Calculated properties

Sr$_{4}$Zn$_{8}$SnGeSi$_{6}$ [I$\bar{4}$2m, No. 121]
functional: DFT-PBEsol
volume of the conventional unit cell: 775.7 Å³
number of formula units Z: 2

CdSn$_{2}$Se$_{2}$Te [P3m1, No. 156]
functional: DFT-r2SCAN
volume of the conventional unit cell (Z = 1): 165.5 Å³
volume per atom: 27.59 Å³

CuPd5P2As2 [Fmm2]
functional: PET-OMat-S (machine-learned potential)
volume of the conventional unit cell: 727.1 Å³
number of formula units Z: 4
volume per atom: 18.18 Å³

MnFe3 [Pm-3m]
functional: MEAM (force field)
volume of the conventional unit cell (4 atoms): 47.65 Å³

TiCoCuSn [F-43m]
functional: DFT-r2SCAN
volume of the conventional unit cell (16 atoms): 228.3 Å³

spinel cadmium stannate
functional: DFT-PBE
volume of the conventional unit cell: 812.3 Å³
number of atoms in the cell: 56

thallium monosulfide (TlS) [Fm$\bar{3}$m, No. 225]
functional: DFT-PBEsol
volume of the conventional unit cell (8 atoms): 187.5 Å³

OsPt$_{2}$ [P$\bar{3}$m1, No. 164]
functional: DFT-r2SCAN
volume of the conventional unit cell (Z = 1): 44.49 Å³

Ti$_{3}$Mo$_{3}$Al$_{4}$ [Amm2, No. 38]
functional: DFT-PBEsol
volume of the conventional unit cell (20 atoms): 310.5 Å³

CaMg$_{2}$Bi$_{2}$ [P$\bar{3}$m1, No. 164]
functional: SCAN
volume of the conventional unit cell (5 atoms): 149.0 Å³

MgPdO$_{3}$ [P6$_{3}$/mmc, No. 194]
functional: DFT-PBEsol
volume of the conventional unit cell: 157.0 Å³
number of formula units Z: 2

TaVAl2 [P4/mmm]
functional: r2SCAN+SOC
volume of the conventional unit cell (Z = 1): 61.59 Å³
volume per atom: 15.40 Å³

CuAu-ordered InGaP2 [P-4m2]
functional: GFN1-xTB (tight binding)
volume of the conventional unit cell: 96.25 Å³
number of formula units Z: 1

chromium dioxide (CrO$_{2}$) [R3m, No. 160]
functional: vdW-DF-cx
volume of the conventional unit cell (hexagonal axes, 9 atoms): 84.55 Å³

GeBiTe$_{2}$ [P2/m, No. 10]
functional: PET-MAD-S 1.6 (machine-learned potential)
volume of the conventional unit cell (Z = 1): 123.0 Å³

HfIr3 [Pm-3m]
functional: SCAN
volume of the conventional unit cell: 59.47 Å³
number of atoms in the cell: 4